Simulation summary

CuGePS (R3m), at 300 K; r2SCAN; a-axis lattice thermal conductivity: 20 W/(m K); κL along b: 20 W/(m K); lattice part of the thermal conductivity along c: 17 W/(m K)